Calculated properties

Sr₂PbTi₄SnO₁₂ [Pmm2, no. 25]; r²SCAN; magnetic moment 0.00 μB per formula unit
Ag₈VO₆ [P6₃cm, no. 185]; r²SCAN; magnetic moment 0.00 μB per formula unit